Simulation summary

We ran r2SCAN on NpBi3 (space group Pm-3m) (remark: with spin-orbit coupling) and found that its E_compound − E_competing phases is 82 meV per atom.